First-principles data

Crystal & Symmetry & Method & Remark & Result \\
\hline
rhombohedral LaVMn2 & R-3m & r²SCAN & - & unit cell volume (hexagonal axes, Z = 9) 726.1 Å³ \\
tetragonal Mg3ScPS3 & P4/mmm & HSE06 & - & unit cell volume 143.7 Å³; number of formula units Z 1; volume per atom 17.96 Å³ \\
Ba2H3Br & P-3m1 & SOGGA & - & volume of the unit cell 122.8 Å³; number of formula units Z 1; volume per atom 20.47 Å³ \\
B20 MnSi & P213 & MACE-MPA-0 (a learned potential that was trained on PBE), at its own relaxed structure and not DFT's & - & cell volume 94.16 Å³; number of formula units Z 4 \\
trigonal Ru2NiAl3 & P-3m1 & HSE06 & - & cell volume (6 atoms) 75.68 Å³ \\
NaLa2IrO6 & P21/c & r2SCAN+rVV10 & - & unit cell volume (20 atoms) 263.8 Å³ \\
YAlSi & Cmcm & vdW-DF-cx & - & unit-cell volume (12 atoms) 245.4 Å³ \\
PtZn3 & I4/mmm & vdW-DF3-opt2 & - & unit cell volume 111.7 Å³; number of atoms in the cell 8; volume per atom 13.96 Å³ \\
trigonal HgMnSeTe & P3m1 & PBEsol & - & unit cell volume (4 atoms) 116.5 Å³ \\
orthorhombic PbMgSe2 & Pmmn & vdW-DF3-opt2 & - & volume of the unit cell 230.4 Å³; number of formula units Z 2 \\
KFeSe2 & C2/c & r2SCAN+rVV10 & - & cell volume V (Z = 4) 432.5 Å³; volume per atom 27.03 Å³ \\
orthorhombic WSTe & Pmma & HSE06+D3 & - & cell volume 257.5 Å³; number of formula units Z 4; volume per atom 21.46 Å³ \\
Bi & I4/mmm & r²SCAN & doubtful: it relaxed to a cell whose proportions differ from the given one's by over 8% & volume of the conventional unit cell 63.77 Å³; number of atoms in the cell 2 \\
orthorhombic RhSn2 & Cmce & MACE-MPA-0 (machine-learned potential) & - & unit cell volume (Z = 8) 497.6 Å³ \\
orthorhombic Rb3KTe4 & Pbam & r2SCAN+rVV10 & - & volume of the conventional unit cell 1216 Å³; number of atoms in the cell 32; volume per atom 38.00 Å³ \\
orthorhombic Co5PtPdNi3 & Amm2 & r²SCAN & - & unit-cell volume 234.1 Å³; number of atoms in the cell 20 \\
triclinic InSbSe4 & P1 & rVV10 & - & unit-cell volume (24 atoms) 657.4 Å³ \\
monoclinic BaCdSb & C2/m & r²SCAN & - & unit cell volume 394.7 Å³; number of formula units Z 4 \\
hexagonal NbMo2N3 & P-6m2 & PBEsol & - & unit cell volume (12 atoms) 120.4 Å³ \\
rhombohedral K5CuP2 & R-3m & HSE06 & - & unit cell volume (hexagonal axes) 704.8 Å³; number of atoms in the cell 24 \\
Ba3Rh6ZnCd2 & C2/m & PBEsol & doubtful: it relaxed to a cell whose proportions differ from the given one's by over 8% & cell volume 580.5 Å³; number of formula units Z 2; volume per atom 24.19 Å³ \\
monoclinic PbCdSn2Se4 & P2/m & LDA & - & cell volume V 200.4 Å³; number of formula units Z 1; volume per atom 25.05 Å³ \\
Sn4Se5S & C2/m & MACE-MPA-0 (machine-learned potential) & - & conventional cell volume 567.7 Å³; number of formula units Z 2 \\
trigonal Bi2O2S & P-3m1 & PET-OMat-S+D3(BJ) (machine-learned potential) & - & unit cell volume 91.62 Å³; number of formula units Z 1 \\